Calculations on the magnesium sulfide MgS (P6_3mc) with PBEsol yield a unit cell volume of 270.3 Å³, a number of atoms in the cell of 12 and a volume per atom of 22.53 Å³.

Calculations on the tantalum zirconium silicide Ta2ZrSi6 (C222) with r2SCAN yield a unit cell volume (Z = 2) of 270.9 Å³ and a volume per atom of 15.05 Å³.

With r2SCAN+rVV10, we obtain for Zn2SiSe4 (I-4) a unit cell volume of 319.5 Å³ and a number of formula units Z of 2.

With r2SCAN, we obtain for TiTa2Al9 intermetallic (C2/m) a unit cell volume (Z = 2) of 375.0 Å³.

Calculations on the mercury cadmium sulfide Hg2CdS3 (Cc) with r2SCAN+rVV10 yield a unit cell volume (Z = 4) of 609.8 Å³.

With r2SCAN, we obtain for Pt2SeBr2 (I-4m2) a unit cell volume (Z = 2) of 253.9 Å³ and a volume per atom of 25.39 Å³.

With PBEsol, we obtain for BAlN2 (C2) a unit cell volume (24 atoms) of 213.5 Å³.

Calculations on the cesium sodium manganese hydride CsNaMnH6 (F-43m) with WC yield a unit cell volume (36 atoms) of 571.7 Å³.

Calculations on BeZnSeTe (P222_1) with HSE06 yield a unit cell volume of 181.6 Å³ and a number of formula units Z of 2.

With r2SCAN, we obtain for NiAs-type NbS (P63/mmc) a unit cell volume of 62.43 Å³ and a number of formula units Z of 2.

Calculations on the cesium lanthanum tin selenide CsLaSnSe3 (P2_1/m) with r2SCAN+rVV10 yield a unit cell volume (12 atoms) of 442.9 Å³ and a volume per atom of 36.91 Å³.

With PBEsol, we obtain for CoPt8 (I4/mmm) a unit cell volume (Z = 2) of 263.3 Å³ and a volume per atom of 14.63 Å³.